DFT results

Within r2SCAN+D3(BJ), an atomically thin sheet of germanium phosphide (bilayer, one layer rotated by 180°, P directly above Ge) is found to have a binding energy of the two layers of 0.304 J/m².
An atomically thin sheet of SnAt2 (180°-twisted bilayer, At-on-At stacking) was studied in rVV10, where its binding energy of the two layers equals 0.185 J/m².
An atomically thin sheet of Ca2In2S5 (2L, θ = 0°, S aligned over a deeper S atom) was studied in rVV10, where its binding energy of the two layers equals 0.326 J/m².